Simulation summary

Compound & Symmetry & Theory & Result \\
\hline
CaHgO$_{2}$ & R-3m, #166 & r²SCAN & unit cell volume (hexagonal axes) 207.0 Å³; number of atoms in the cell 12; volume per atom 17.25 Å³ \\
MgCu2Zn & Fm-3m & LDA & volume of the conventional unit cell 205.0 Å³; number of atoms in the cell 16; volume per atom 12.81 Å³ \\
RuAgGaAl & F-43m, #216 & r²SCAN & conventional cell volume 232.6 Å³; number of formula units Z 4 \\
SrTi2N3 & Immm & r²SCAN & unit cell volume (Z = 2) 150.2 Å³ \\
Nb$_{2}$GeSn & P3m1, #156 & PET-OMat-S (machine-learned potential) & unit cell volume 168.1 Å³; number of formula units Z 2; volume per atom 21.01 Å³ \\
MnCu6Au5 & Immm & r²SCAN & unit cell volume 344.4 Å³; number of atoms in the cell 24 \\
AgHf$_{2}$O$_{3}$(BO$_{3}$) & P321, #150 & r²SCAN & cell volume (Z = 1) 118.0 Å³ \\
Mg$_{3}$Cu$_{3}$Ag$_{2}$ & C222, #21 & LDA & volume of the conventional unit cell (Z = 2) 235.1 Å³ \\
CsPaAs$_{2}$ & R-3m, #166 & r2SCAN+rVV10 & conventional cell volume (hexagonal axes, 12 atoms) 393.4 Å³ \\
La4InSbS9 & P41212 & r2SCAN+rVV10 & cell volume (120 atoms) 2993 Å³ \\
NbWMo & Fmm2, #42 & PET-OMAD-S (machine-learned potential) & cell volume (Z = 4) 193.3 Å³ \\
Cs$_{2}$TcClF$_{5}$ & I4mm, #107 & r²SCAN & volume of the conventional unit cell 404.6 Å³; number of atoms in the cell 18; volume per atom 22.48 Å³ \\